## Be2Ge5N8 (P2_1/m), temperature: 300
DFT-HSE06 results
c-axis lattice thermal conductivity at room temperature from the Boltzmann transport equation with HSE06: 63.53 W/mK

## LiCaN (P2_1/c), temperature: 300
DFT-HSE06 results
c-axis lattice thermal conductivity at room temperature from the Boltzmann transport equation with HSE06: 2.07 W/mK